Computed values

DFT (PBE) predicts that monoclinic BiNaO<sub>2</sub> (P2<sub>1</sub>/m, #11) has a unit cell volume (8 atoms) of 152.8 Å³.

Stillinger-Weber (force field) predicts that orthorhombic Hg<sub>3</sub>CdS<sub>2</sub>SeTe (Amm2, #38) has a unit cell volume of 445.0 Å³ and a number of formula units Z of 2.